Calculated properties

When MnZnCu₂Te₄ (I4̄2m) is calculated with r2SCAN+rVV10, the number of electrons in occupied 5s states per Te atom is 1.8, the Te 5s-band center vs. EF (occupied states) is -11.11 eV, the number of electrons in occupied 5p states per Te atom is 4.8 and the Te 5p-band center vs. EF (occupied states) is -2.56 eV.
We ran r²SCAN on Ga₄ZnLa (Cmcm) and found that its number of electrons in occupied 5d states per La atom is 2.4, its La 5d-band center vs. EF (occupied states) is -2.79 eV, its number of electrons in occupied 4f states per La atom is 0.2, its La 4f-band center vs. EF (occupied states) is -1.47 eV, its number of electrons in occupied 3d states per Zn atom is 9.9 and its Zn 3d-band center vs. EF (occupied states) is -8.08 eV.
We ran r2SCAN+rVV10 on ZrCuBa₂S₅ (Cmc2₁) and found that its number of electrons in occupied 5p states per Ba atom is 6.0, its Ba 5p-band center vs. EF (occupied states) is -12.11 eV, its number of electrons in occupied 3d states per Cu atom is 9.5, its Cu 3d-band center vs. EF (occupied states) is -2.32 eV, its number of electrons in occupied 4d states per Zr atom is 2.6 and its number of electrons in occupied 3p states per S atom is 5.0.
We ran r²SCAN on MnAu4 (Immm) and found that its number of electrons in occupied 3d states per Mn atom is 5.5, its Mn 3d-band center vs. EF (occupied states) is -3.41 eV, its number of electrons in occupied 5d states per Au atom is 9.7 and its Au 5d-band center vs. EF (occupied states) is -4.55 eV.
When C13H14N2O4 (P21) is calculated with r2SCAN+rVV10, the number of electrons in occupied 2p states per N atom is 3.4 and the centroid of the occupied N 2p PDOS (E_VBM = 0) is -5.97 eV.
We ran r²SCAN on IrSrBa₂O₆ (Fm3̄m) and found that its number of electrons in occupied 5p states per Ba atom is 5.9, its centroid of the occupied Ba 5p PDOS (E_VBM = 0) is -11.88 eV, its number of electrons in occupied 5d states per Ir atom is 5.9, its centroid of the occupied Ir 5d PDOS (E_VBM = 0) is -5.08 eV, its number of electrons in occupied 2p states per O atom is 5.1 and its centroid of the occupied O 2p PDOS (E_VBM = 0) is -2.53 eV.
We ran r²SCAN on VCrMnRu (F-43m) and found that its number of electrons in occupied 4d states per Ru atom is 7.4 and its Ru 4d-band center vs. EF (occupied states) is -3.02 eV.
We ran r²SCAN on Sr2InTeO6 (P21/c) and found that its number of electrons in occupied 5s states per In atom is 0.6, its In 5s-band center vs. EF (occupied states) is -7.07 eV, its number of electrons in occupied 5p states per In atom is 0.7, its In 5p-band center vs. EF (occupied states) is -6.04 eV, its number of electrons in occupied 5s states per Te atom is 1.1 and its Te 5s-band center vs. EF (occupied states) is -10.26 eV.
When SnInIrSr (R3m) is calculated with r²SCAN, the number of electrons in occupied 5d states per Ir atom is 8.3, the Ir 5d-band center vs. EF (occupied states) is -2.26 eV, the number of electrons in occupied 5s states per In atom is 1.3, the In 5s-band center vs. EF (occupied states) is -5.47 eV, the number of electrons in occupied 5p states per In atom is 2.2 and the In 5p-band center vs. EF (occupied states) is -2.65 eV.
When delta′-SrSiO₃ (P2₁/c) is calculated with r²SCAN, the number of electrons in occupied 3p states per Si atom is 0.9, the centroid of the occupied Si 3p PDOS (E_VBM = 0) is -4.00 eV, the number of electrons in occupied 2p states per O atom is 5.2 and the centroid of the occupied O 2p PDOS (E_VBM = 0) is -2.17 eV.
We ran r²SCAN on SnLa₃ (I4/mmm) and found that its number of electrons in occupied 5d states per La atom is 2.3, its La 5d-band center vs. EF (occupied states) is -1.23 eV, its number of electrons in occupied 4f states per La atom is 0.1, its La 4f-band center vs. EF (occupied states) is -0.86 eV, its number of electrons in occupied 5s states per Sn atom is 1.4 and its Sn 5s-band center vs. EF (occupied states) is -7.12 eV.
When Pt₃Pd₄ (C2/m) is calculated with r²SCAN, the number of electrons in occupied 4d states per Pd atom is 9.2, the Pd 4d-band center vs. EF (occupied states) is -2.59 eV, the number of electrons in occupied 5d states per Pt atom is 8.9 and the Pt 5d-band center vs. EF (occupied states) is -3.21 eV.